Calculated properties

Al₂AsSb [I4̄2d, #122] by HSE06 -> unit cell volume 415.1 Å³, number of formula units Z 4
W₂SO₅ [P4mm, #99] by r2SCAN+rVV10 (remark: doubtful: it relaxed to a cell whose proportions differ from the given one's by over 8%) -> unit cell volume (Z = 1) 139.4 Å³
LuVIn [Fmm2, #42] by PBEsol -> unit cell volume (Z = 4) 247.2 Å³
CsYHgSe₃ [Cmcm, #63] by HSE06+D3 -> unit cell volume (Z = 4) 709.2 Å³
PrZnPO [R-3m] by MACE-MPA-0 (machine-learned potential) -> unit cell volume (hexagonal axes, Z = 6) 443.6 Å³
Ba5Mg [Cmmm] by r2SCAN -> unit cell volume 667.2 Å³, number of formula units Z 2, volume per atom 55.60 Å³
ScGa₃C₃ [P6₃/mmc, #194] by HSE12s -> unit cell volume 167.8 Å³, number of formula units Z 2
CuTe₈S₇O₃₂ [P1, #1] by r2SCAN -> unit cell volume (48 atoms) 753.6 Å³
CoNi₄ [Immm, #71] by PBEsol -> unit cell volume 103.9 Å³, number of atoms in the cell 10, volume per atom 10.39 Å³
MgAu₂S₂ [I4̄2d, #122] by r2SCAN+rVV10 -> unit cell volume 451.2 Å³, number of atoms in the cell 20, volume per atom 22.56 Å³
Ni2CoAl3 [P3m1] by r2SCAN+rVV10 -> unit cell volume 74.94 Å³, number of atoms in the cell 6
Ba₃ZnO₄ [R3̄c, #167] by r2SCAN -> unit cell volume (hexagonal axes, Z = 6) 895.2 Å³